Calculated properties

crystal, space group, theory, remark, result
K2GeO3, Cmc21, r2SCAN, -, mean atomic volume 18.1 A^3/atom
In2GeTe4, I-42m, r2SCAN+SOC, "The undoped crystal's own electrons and holes change the coefficient by 10 μV/K or more up to 10¹⁹ per cm³ at 300 K, up to 10²⁰ at 600 K and up to 10²⁰ at 900 K, and the second set's often at heavier doping and lower temperature too. Those values, of which some even have their sign reversed, hang on the gap, and on giving electrons and holes the same relaxation time. r2SCAN usually makes a gap too narrow. HSE06 gives these bands a gap of 0.29 eV", thermoelectric power of the undoped crystal parallel to the a axis at 300 K -2 μV K⁻¹; thermoelectric power of the undoped crystal parallel to the a axis at 600 K 1 μV K⁻¹; thermoelectric power of the undoped crystal parallel to the a axis at 900 K 2 μV K⁻¹; undoped thermopower at 300 K with ∇T along c -120 μV K⁻¹; undoped thermopower at 600 K with ∇T along c -137 μV K⁻¹; undoped thermopower at 900 K with ∇T along c -144 μV K⁻¹
CaMg2Zn, Cmcm, r2SCAN, -, mean Bader basin volume V_Bader of Ca 16.6 Å³; mean Bader basin volume V_Bader of Mg 16.9 Å³; mean Bader basin volume V_Bader of Zn 46.3 Å³
Y2Rh2Sb, Immm, r2SCAN, -, Sb quadrupolar coupling constant CQ (absolute value) 118 MHz; highest nuclear quadrupole resonance frequency of antimony 35.4 MHz